When Nb$_{2}$SrO$_{4}$ in Pbcm is calculated with derived from AMSET without the carriers' screening of phonons (r2SCAN's bands fitted to HSE06's, with spin-orbit coupling), and from the phonons' Boltzmann equation (r2SCAN), the dimensionless figure of merit at 600 K, optimized over hole concentration, with the phonon thermal conductivity scaled from 300 K is 0.020. We ran derived from AMSET without the carriers' screening of phonons (r2SCAN's bands fitted to HSE06's, with spin-orbit coupling), and from the phonons' Boltzmann equation (r2SCAN+rVV10) on Al$_{2}$Sr$_{3}$P$_{4}$ in C2/c and found that its dimensionless figure of merit at 600 K, optimized over hole concentration, with the phonon thermal conductivity scaled from 300 K is 0.155.